[r²SCAN+U] KMnCl3 [Pnma] (remark: without LO-TO splitting): top optical phonon = 279 cm⁻¹